Computed values

* SnTi2ZrN (Cmcm): r2SCAN modulus of rigidity 68 GPa, Young's modulus (Y) 176 GPa
* HfCoGa2 (I4mm): r2SCAN E_form -0.48 eV/atom